## CoB4O6F2 [P-3]
r²SCAN+U+rVV10 results
conventional cell volume: 116.7 Å³
number of atoms in the cell: 13

## α-PdBi2
r²SCAN+rVV10 results
conventional cell volume (Z = 4): 301.3 Å³
volume per atom: 25.11 Å³

## InAl6Sb3As4 [C2/m]
r²SCAN+SOC results
conventional cell volume (Z = 2): 591.9 Å³

## SrBiNbO5 [P21/c]
r²SCAN results
conventional cell volume (64 atoms): 910.7 Å³
volume per atom: 14.23 Å³